We ran r²SCAN with HSE06 band edges on the La_Ca defect in triclinic NaCa2Si3O8(OH) in P-1 (site 2i at 0.36 0.9 0.14, in the growth that favours it most) (remark: further charges may be stable) and found that its formation energy with Fermi level in mid gap is 0.69 eV.